compound	symmetry	method	formation energy per atom [eV/atom]
4H-strontium manganite	-	r2SCAN+U	-2.55
copper beryllium gallium selenide CuBeGaSe$_{3}$	Cm, no. 8	r2SCAN	-0.67
BaPdGe3	I4mm	r2SCAN	-0.58
platinum nickel palladium silicide Pt$_{4}$NiPd$_{3}$Si$_{4}$	I$\bar{4}$2m, no. 121	PBEsol	-0.65